Within PBE+D3(BJ), rhombohedral GaTe (R3m, #160) is found to have a volume of the unit cell (hexagonal axes) of 357.5 Å³, a number of atoms in the cell of 12 and a volume per atom of 29.79 Å³.
Within r²SCAN, trigonal SrSiBH (P3m1, #156) is found to have a volume of the unit cell (Z = 1) of 58.04 Å³ and a volume per atom of 14.51 Å³.
orthorhombic ordered Cd$_{0.5}$Hg$_{0.5}$S (Pna2$_{1}$, #33) was studied in HSE, where its volume of the unit cell equals 411.8 Å³ and its number of atoms in the cell equals 16.
PbSi2Ge3 (Imm2) was studied in MACE-MPA-0 (machine-learned potential), where its volume of the unit cell equals 294.0 Å³ and its number of atoms in the cell equals 12.
tetragonal TaNi$_{6}$Ga (P4/mmm, #123) was studied in MACE-MPA-0 (machine-learned potential), where its volume of the unit cell equals 95.22 Å³ and its number of formula units Z equals 1.
Within r²SCAN, monoclinic ThRh$_{3}$As$_{2}$ (C2/m, #12) is found to have a volume of the unit cell (Z = 6) of 623.9 Å³.
Within vdW-DF2, tetragonal Ti$_{6}$TlInN$_{2}$ (P4/mmm, #123) is found to have a volume of the unit cell (10 atoms) of 157.6 Å³.
Within HSE12, monoclinic Hf$_{2}$O$_{3}$ (C2/m, #12) is found to have a volume of the unit cell (20 atoms) of 257.3 Å³.
half-Heusler TiIrAs (F$\bar{4}$3m, #216) was studied in vdW-DF-C09, where its volume of the unit cell equals 205.5 Å³ and its number of formula units Z equals 4.
tetragonal RbPuO$_{4}$ (P4/mmm, #123) was studied in r²SCAN, where its volume of the unit cell (Z = 1) equals 108.7 Å³ and its volume per atom equals 18.11 Å³.
Within DFT-LDA, cubic Ti$_{3}$Sn (Pm$\bar{3}$n, #223) is found to have a volume of the unit cell of 133.8 Å³ and a number of atoms in the cell of 8.
trigonal SrWF$_{6}$ (P312, #149) was studied in r²SCAN, where its volume of the unit cell equals 135.5 Å³ and its number of formula units Z equals 1.
monoclinic Hg$_{2}$MnUO$_{6}$ (C2, #5) was studied in r2SCAN+U, where its volume of the unit cell (20 atoms) equals 366.0 Å³ and its volume per atom equals 18.30 Å³.
Within r²SCAN, monoclinic InGa$_{2}$Se$_{3}$ (Cm, #8) is found to have a volume of the unit cell of 657.8 Å³ and a number of formula units Z of 4.
orthorhombic W$_{5}$Mo$_{3}$TcSb (Cmcm, #63) was studied in r2SCAN+rVV10, where its volume of the unit cell (40 atoms) equals 666.0 Å³.
calomel (HgCl) was studied in HSE, where its volume of the unit cell equals 249.8 Å³ and its number of atoms in the cell equals 8.